Computed values

When InGaAsSb (P-4m2) is calculated with DFT-r2SCAN, the volume of the conventional unit cell (8 atoms) is 229.6 Å³. We ran DFT-PBE on Ti<sub>3</sub>Ni<sub>3</sub>GeSi<sub>2</sub> (P-6) and found that its volume of the conventional unit cell is 121.3 Å³, its number of formula units Z is 1 and its volume per atom is 13.48 Å³. We ran DFT-r2SCAN on CsPdSn (P2<sub>1</sub>/m) and found that its volume of the conventional unit cell is 206.5 Å³ and its number of atoms in the cell is 6. We ran DFT-r2SCAN on Ba2PdCmO6 (Fm-3m) and found that its volume of the conventional unit cell is 589.2 Å³ and its number of atoms in the cell is 40. We ran rSCAN on zincblende GaAs (F-43m) and found that its volume of the conventional unit cell (Z = 4) is 181.8 Å³. When CuCoSnSe<sub>4</sub> (Imma) is calculated with DFT-r2SCAN, the volume of the conventional unit cell (Z = 4) is 584.7 Å³. We ran rVV10 on SnTiMoS<sub>5</sub>Se (Cm) and found that its volume of the conventional unit cell is 381.7 Å³ and its number of formula units Z is 2. We ran rSCAN on VTa<sub>4</sub>NbC<sub>6</sub> (P3m1) and found that its volume of the conventional unit cell is 129.3 Å³, its number of formula units Z is 1 and its volume per atom is 10.77 Å³.